DFT results

Sr₂ZnBiSb in P2₁/m by r2SCAN+rVV10 → distance to the convex hull 24 meV per atom, E_coh 3.10 eV/atom, electronic density of states at the Fermi level N(E_F) 0.04 per eV per atom, unrenormalised electronic heat capacity coefficient 0.45 mJ/(mol K²), calculated density 5.83 g/cm3, ΔH_f (incl. SOC) -0.906 eV/atom
Y2MnAg in P4/mmm by r²SCAN → distance to the convex hull 41 meV per atom, E_coh 3.74 eV/atom, electronic density of states at the Fermi level N(E_F) 0.79 per eV per atom, unrenormalised electronic heat capacity coefficient 7.44 mJ/(mol K²), calculated density 5.94 g/cm3
L10 MgIn by r²SCAN → distance to the convex hull 0.0 meV per atom, E_coh 2.19 eV/atom, electronic density of states at the Fermi level N(E_F) 0.35 per eV per atom, unrenormalised electronic heat capacity coefficient 1.68 mJ/(mol K²), calculated density 5.09 g/cm3
Ra₃AlO₅ in I4/mcm by r²SCAN → distance to the convex hull 48 meV per atom, E_coh 5.18 eV/atom, electronic density of states at the Fermi level N(E_F) 0.48 per eV per atom, unrenormalised electronic heat capacity coefficient 10.17 mJ/(mol K²), calculated density 7.92 g/cm3, ΔH_f (incl. SOC) -2.721 eV/atom
Ca2MnB10 in Pbam by r²SCAN → distance to the convex hull 58 meV per atom, E_coh 5.74 eV/atom, electronic density of states at the Fermi level N(E_F) 0.05 per eV per atom, unrenormalised electronic heat capacity coefficient 1.4 mJ/(mol K²), calculated density 3.01 g/cm3
Sc₄SnC₂Bi in P6̄m2 by r²SCAN → distance to the convex hull 0.0 meV per atom, E_coh 5.39 eV/atom, electronic density of states at the Fermi level N(E_F) 0.44 per eV per atom, unrenormalised electronic heat capacity coefficient 8.24 mJ/(mol K²), calculated density 5.95 g/cm3, ΔH_f (incl. SOC) -0.776 eV/atom
Hf₃VSe₈ in R3̄m by r2SCAN+rVV10 → distance to the convex hull 51 meV per atom, E_coh 5.21 eV/atom, electronic density of states at the Fermi level N(E_F) 0.26 per eV per atom, unrenormalised electronic heat capacity coefficient 7.4 mJ/(mol K²), calculated density 6.80 g/cm3, ΔH_f (incl. SOC) -1.324 eV/atom
Co₁₆Ni₁₃ in I4̄3m by r²SCAN → distance to the convex hull 98 meV per atom, E_coh 4.62 eV/atom, electronic density of states at the Fermi level N(E_F) 0.79 per eV per atom, unrenormalised electronic heat capacity coefficient 53.9 mJ/(mol K²), calculated density 9.02 g/cm3